| compound | symmetry | theory | result |
|---|---|---|---|
| tetragonal ZnGaAlS₄ | I-4, #82 | r2SCAN shifted to the HSE06 gap | energy at which direct absorption first reaches 1 per micrometre 4.12 eV; theoretical onset–gap separation (E_onset − E_gap) 0.04 eV; energy at which direct absorption first reaches 10 per micrometre 4.72 eV; direct absorption coefficient at 589 nm 0.00 per μm; ideal solar cell efficiency for a 0.5 μm thick absorber with direct absorption only 0.0 % |
| orthorhombic Y₂Ir₃Si₅ | Ibam, #72 | r2SCAN | Y 4d projected DOS at the Fermi level (states/eV per Y atom) 0.40; Ir 5d projected DOS at the Fermi level (states/eV per Ir atom) 0.29; Si 3p projected DOS at the Fermi level (states/eV per Si atom) 0.22 |
| hexagonal Zr₂Fe₃Cu | P6₃/mmc, #194 | r2SCAN | principal EFG component V_zz at the Cu site -1.24 ×10²¹ V/m²; EFG asymmetry parameter η at the Cu site 0.00; magnitude of the Cu quadrupole coupling constant 6.60 MHz; highest NQR transition frequency for Cu 3.30 MHz |
| orthorhombic ScAg₂ | Cmcm, #63 | r2SCAN | unscreened Drude plasma energy 4.56 eV; minimum unscreened plasma energy over polarizations 3.85 eV; lowest volume plasmon energy E_p 10.12 eV; Q_LSP (−ε′/ε″) at 633 nm 0.38; solar absorptance of an opaque sample 41 %; luminous transmittance T_lum for a 10 nm thin film 41 % |